Computed values

compound & space group & theory & result \\
\hline
La₂Pt & No. 166 & r2SCAN & total spin moment 0.00 μB per formula unit \\
Mg2VPN4 & Fmm2 & r2SCAN & net magnetic moment 0.00 μB per formula unit \\